First-principles data

Within DFT-r2SCAN, γ-Zn3P2O8 is found to have a C11 of 196 GPa, a C12 of 85.8 GPa, a C13 of 64.5 GPa, a C22 of 109 GPa, a C23 of 54.4 GPa and a C33 of 97.0 GPa.
rhombohedral Fe2LaSi (No. 166) was studied in DFT-r2SCAN, where its C11 equals 222 GPa, its C12 equals 71.1 GPa, its C13 equals 43.3 GPa, its C33 equals 134 GPa, its C44 equals 17.4 GPa and its C14 equals -0.8 GPa.
Within DFT-r2SCAN, rhombohedral In3MgSr4 (No. 166) is found to have a C11 of 61.4 GPa, a C12 of 15.5 GPa, a C13 of 7.8 GPa, a C33 of 69.2 GPa, a C44 of 16.0 GPa and a C14 of -9.8 GPa.
Within r2SCAN+rVV10, monoclinic Bi2Se3 (No. 12) (remark: elastically unstable) is found to have a C46 of 12.9 GPa.
FeRuIrGa (F-43m) was studied in DFT-r2SCAN, where its C11 equals 372 GPa, its C12 equals 187 GPa and its C44 equals 144 GPa.
Within DFT-r2SCAN, tetragonal In6Ir (No. 123) (remark: elastically unstable) is found to have a C11 of 89.9 GPa, a C12 of 50.3 GPa, a C13 of 45.8 GPa, a C33 of 75.2 GPa, a C44 of -4.0 GPa and a C66 of 14.0 GPa.
tetragonal Tm2Ba3O5Cl2 (No. 139) was studied in DFT-r2SCAN, where its C11 equals 150 GPa, its C12 equals 74.5 GPa, its C13 equals 36.8 GPa, its C33 equals 97.9 GPa, its C44 equals 26.8 GPa and its C66 equals 65.5 GPa.
orthorhombic PtLa2O4 (No. 64) was studied in DFT-r2SCAN, where its C11 equals 184 GPa, its C12 equals 84.0 GPa, its C13 equals 84.2 GPa, its C22 equals 273 GPa, its C23 equals 123 GPa and its C33 equals 273 GPa.
Within r2SCAN+rVV10, orthorhombic SnAu2SrS4 (No. 23) is found to have a C44 of 2.1 GPa, a C55 of 15.8 GPa and a C66 of 6.6 GPa.
Within r2SCAN+rVV10, CsCu2Sc3Te6 (C2/m) is found to have a C44 of 19.8 GPa, a C55 of 23.2 GPa, a C66 of 25.1 GPa, a C15 of 2.6 GPa, a C25 of 2.5 GPa and a C35 of -1.5 GPa.
RuAsP (Pmn21) was studied in DFT-r2SCAN, where its C11 equals 295 GPa, its C12 equals 119 GPa, its C13 equals 42.3 GPa, its C22 equals 362 GPa, its C23 equals 109 GPa and its C33 equals 445 GPa.
monoclinic Zn2PdLa8 (No. 12) was studied in DFT-r2SCAN, where its C11 equals 51.3 GPa, its C12 equals 31.5 GPa, its C13 equals 28.4 GPa, its C22 equals 52.8 GPa, its C23 equals 27.9 GPa and its C33 equals 51.9 GPa.
monoclinic Ir7Zr3Si4 (No. 12) was studied in DFT-r2SCAN, where its C46 equals 5.7 GPa.
Within DFT-r2SCAN, triclinic Cu2K3HP4O14 (No. 2) is found to have a C11 of 187 GPa, a C12 of 33.3 GPa, a C13 of 29.3 GPa, a C22 of 67.1 GPa, a C23 of 20.2 GPa and a C33 of 48.1 GPa.
Within r2SCAN+rVV10, monoclinic C10H11N3O3 (No. 9) is found to have a C46 of -1.7 GPa.
triclinic C9H10BrNO4S (No. 2) was studied in r2SCAN+rVV10, where its C24 equals -4.2 GPa, its C25 equals 4.5 GPa, its C26 equals 0.0 GPa, its C34 equals -0.7 GPa, its C35 equals 0.1 GPa and its C36 equals -3.2 GPa.